Li2RhAg in Fm-3m / DFT-r2SCAN / unit cell volume: 212.6 Å³ / number of formula units Z: 4